formula; symmetry; theory; result
As1 Br2 Cd2; P21/c, monoclinic; r²SCAN+rVV10; unit-cell volume (20 atoms) 547.4 Å³
tantalum nickel sulfide Ta2NiS5; Cmcm, orthorhombic; DFT-PBEsol; "volume of the conventional unit cell (32 atoms) 620.5 Å³; volume per atom 19.39 Å³"
As1 In1 Se1; Pnma, orthorhombic; HSE06+D3; "unit cell volume 295.9 Å³; number of atoms in the cell 12"
ruthenium palladium iridium germanide RuPdIr2Ge4; Pm, monoclinic; DFT-PBE; "volume of the unit cell 128.4 Å³; number of formula units Z 1"
Hf2Pd3Ag intermetallic; P4mm, tetragonal; PET-OMat-S (machine-learned potential); conventional cell volume (Z = 1) 105.1 Å³
Ga1 O2 S1 Sb1; P4mm, tetragonal; vdW-DF2; "conventional cell volume 86.36 Å³; number of formula units Z 1"
scandium silver manganese selenide Sc3Ag3MnSe8; R-3m, rhombohedral; DFT-PBEsol; "unit cell volume (hexagonal axes) 983.5 Å³; number of atoms in the cell 45"
MoSe3; Imma; TPSS; unit cell volume (16 atoms) 368.0 Å³
strontium rhodium phosphide SrRhP; P-6m2, hexagonal; DFT-PBEsol; "cell volume 62.88 Å³; number of formula units Z 1"
As2 C1 Ca3 Hf1; P-6m2, hexagonal; DFT-r2SCAN; "volume of the conventional unit cell 169.0 Å³; number of formula units Z 1"
rubidium cadmium antimonide RbCdSb; P4/nmm, tetragonal; PET-OMAD-S+D3(BJ) (machine-learned potential); "unit-cell volume 183.7 Å³; number of atoms in the cell 6"
Co1 Mn2 O24 P6 Ti3; R3, rhombohedral; r²SCAN+U; unit cell volume (hexagonal axes, 108 atoms) 1336 Å³
Cl1 H4 Rb5; I4/mmm, tetragonal; DFT-PBE; "unit cell volume 699.3 Å³; number of formula units Z 2"
In1 Sb3 Se3 Te3; R3m, rhombohedral; PET-OMat-S+D3(BJ) (machine-learned potential); unit-cell volume (hexagonal axes, 30 atoms) 857.9 Å³
calcium zinc telluride Ca2ZnTe3; P-3m1, trigonal; DFT (LDA); "unit cell volume 163.7 Å³; number of formula units Z 1; volume per atom 27.28 Å³"
lanthanum aluminum tin silicide LaAl2SnSi; Cmcm, orthorhombic; PET-OMat-S (machine-learned potential); "unit-cell volume 451.4 Å³; number of atoms in the cell 20"
lithium copper sulfide LiCuS; Cmcm, orthorhombic; r²SCAN+rVV10; volume of the unit cell (Z = 4) 182.4 Å³
BaCuZn; P63/mmc; DFT-r2SCAN; "unit cell volume 158.1 Å³; number of formula units Z 2; volume per atom 26.35 Å³"
lanthanum copper oxide LaCuO3; Pm-3m, cubic; DFT-r2SCAN; unit cell volume (Z = 1) 56.65 Å³
hafnium molybdenum nitride HfMoN2; Pnma, orthorhombic; DFT-r2SCAN; unit cell volume (Z = 4) 173.4 Å³
cesium tin iodide Cs2SnI6; Fm-3m, cubic; r²SCAN+rVV10; volume of the conventional unit cell (Z = 4) 1566 Å³
perovskite ZnGeO3; Pnma, orthorhombic; DFT-HSE06; "cell volume 184.9 Å³; number of atoms in the cell 20"
As2 Ca1 F13 H1; P21/c, monoclinic; DFT-r2SCAN; "unit cell volume 924.1 Å³; number of formula units Z 4; volume per atom 13.59 Å³"
potassium thallium scandium fluoride KTl2ScF6; Fm-3m, cubic; DFT-HSE06; unit cell volume (40 atoms) 756.0 Å³